Computed values

compound, space group, case, functional, result
Sc2Pd2Al3, C2/m, -, r²SCAN, shear modulus 52.4 GPa; Young's modulus 136 GPa; Poisson ratio 0.30; density 5.22 g/cm³; hydrostatic bulk modulus 113 GPa; universal anisotropy index 0.70
Au7P10I, P-31m, electrons, HSE06 with spin–orbit coupling, Seebeck coefficient at 600 K (doping 1e+18 per cm³) -475 μV/K; Seebeck coefficient at 600 K (doping 1e+19 per cm³) -279 μV/K; Seebeck coefficient at 600 K (doping 1e+20 per cm³) -105 μV/K
ZrxGe1−xO2 (x = 0.975), "P2_1/c, #14", random mixed crystal, HSE06, theoretical band gap 5.10 eV
Y2Ni2Pt, Immm, -, r²SCAN, shear modulus 25.7 GPa; Young's modulus 72.0 GPa; Poisson ratio 0.40; density 8.98 g/cm³; hydrostatic bulk modulus 120 GPa; universal anisotropy index 1.9